Computed values

We ran PBEsol on Ti₃ZrN₄ (P6̄m2, No. 187) and found that its unit cell volume (8 atoms) is 79.39 Å³.